DFT results

formula	symmetry	theory	share of the lattice thermal conductivity that is tunnelling between modes at 300 K by the Boltzmann equation in r2SCAN [%]	ratio of the best direction's lattice thermal conductivity to the worst's at 300 K by the Boltzmann equation in r2SCAN	lattice thermal conductivity in its worst direction at 300 K by the Boltzmann equation in r2SCAN [W/(m K)]	mean width of the phonons, as a share of their frequency, at 300 K by the Boltzmann equation in r2SCAN [%]	mean lattice thermal conductivity at 300 K by the Boltzmann equation in r2SCAN [W/(m K)]
alpha-ScO(OH)	Pnma, #62	Boltzmann equation in r²SCAN	1.92	2.40	10.99	1.34	16.32